Computed values

Compound  Space group  Theory  Stiffness coefficient c11 [GPa]  Stiffness coefficient c12 [GPa]  Stiffness coefficient c13 [GPa]  Stiffness coefficient c33 [GPa]  Stiffness coefficient c44 [GPa]  Stiffness coefficient c66 [GPa]
TiV2Pd  P42/mmc  r²SCAN  288  94.3  73.1  263  58.4  64.1